When Hf2Zr6C5O4 in C2/m is calculated with r2SCAN, the total spin moment is 0.00 μB per formula unit.

When MgCsBr₃ in Pm3̄m is calculated with r2SCAN+rVV10, the total spin moment is 0.00 μB/formula unit.

We ran optB86b-vdW on Zn₅Te₄I₂ in P4̄m2 and found that its total spin moment is 0.00 μB per formula unit.

When VSnS3Se in P3m1 is calculated with PBE (remark: another spin order may be lower), the magnetic moment is 1.03 μB/formula unit.

We ran r2SCAN on GaBa₃N₃ in P6₃/m and found that its total magnetic moment is 0.00 μB per formula unit.

When Pt4Ge in I4/m is calculated with r2SCAN, the total magnetic moment is 0.00 μB per formula unit.

When AlIn₃LiGeSb₃ in Pmn2₁ is calculated with r2SCAN, the total spin moment is 0.00 μB/formula unit.

When Cs20As4PoS15F8 in Cm is calculated with r2SCAN, the magnetic moment is 0.00 μB per formula unit.

When SnCu₂AgF₈ in C2/m is calculated with r2SCAN, the net magnetic moment is 1.00 μB per formula unit.

We ran HSE06 on AlIn₃S₆ in I4₁/amd and found that its total spin moment per formula unit is 0.00 μB.

We ran r2SCAN+U on FeSi₅O₁₂ in P2 (remark: the magnetic order is undecided) and found that its total spin moment is 4.00 μB per formula unit.

When SrPbHf2O6 in Imm2 is calculated with HSE06, the net moment per formula unit is 0.00 μB.

We ran r2SCAN+rVV10 on PrZrAs in I4/mmm (remark: 4f moments left out; the magnetic order is undecided) and found that its total spin moment is 0.44 μB/formula unit.

When Cd₃Li₈K₈S₁₁ in I4̄m2 is calculated with r2SCAN+rVV10, the net moment m per formula unit is 0.00 Bohr magnetons.

We ran HSE06 on pyrophanite (MnTiO3) in R-3 (remark: in its own antiferromagnetic order) and found that its total spin moment is 0.00 μB per formula unit.

When InCrO3 in Pnma is calculated with r2SCAN, the magnetic moment per formula unit is 0.00 μB.